DFT results

Crystal; Space group; System; Method; Longitudinal modulus, as AMSET was given it [GPa]
germanium(II) iodide (GeI₂); #194; temperature: 600, bands: hse06, carriers: electrons, doping: 19; strained cells' stresses (r²SCAN+D4); 24